When CrMnN2 (P4/mmm, tetragonal) is calculated with r2SCAN, the magnetic moment per formula unit is 0.00 μB.

When BiTi2Sb3 (Fmm2, orthorhombic) is calculated with r2SCAN, the net magnetic moment per formula unit is 0.00 μB.

We ran LDA on CoPdNi2 (R3m) and found that its net moment is 3.31 μB/formula unit.

We ran r2SCAN on Pd4Rh2H (P-3m1, trigonal) (remark: the magnetic order is undecided) and found that its total magnetic moment per formula unit is 3.34 μB.

When KClO3 phase I is calculated with HSE06, the total magnetic moment per formula unit is 0.00 μB.

We ran HSE06 on Ga2MgTe4 (I-4, tetragonal) and found that its total magnetic moment is 0.00 μB per formula unit.

We ran LDA on pilsenite (Bi4Te3) and found that its total magnetic moment per formula unit is 0.00 μB.

We ran PBE on CoCrTe2 (P-3m1, trigonal) (remark: another spin order may be lower) and found that its net moment is 4.75 μB/formula unit.

We ran LAK on Co2RuScC (P4/mmm, tetragonal) (remark: other calculations of this phase find no net moment) and found that its net magnetic moment is 2.03 μB per formula unit.

We ran PBE on Mn3IrSi (P213) and found that its net magnetic moment is 2.47 μB/formula unit.

When ScCoH6 (R-3m) is calculated with PBEsol, the net magnetic moment is 0.00 μB/formula unit.

We ran rev-vdW-DF2 on VZrHfSe6 (R3, rhombohedral) (remark: another spin order may be lower) and found that its total spin moment per formula unit is 1.14 μB.

When CrV3Te6 (R-3, rhombohedral) is calculated with revPBE (remark: another spin order may be lower), the magnetic moment is 9.09 μB per formula unit.

When Ca2Ni3F15 (R3) is calculated with r2SCAN+U (remark: the magnetic order is undecided), the total magnetic moment is 3.0 μB per formula unit.

We ran r2SCAN on GaCa3N3 (Imm2, orthorhombic) and found that its net magnetic moment is 0.00 μB per formula unit.

We ran r2SCAN+rVV10 on KAs4O6Cl (P6/mmm) and found that its net magnetic moment is 0.00 μB per formula unit.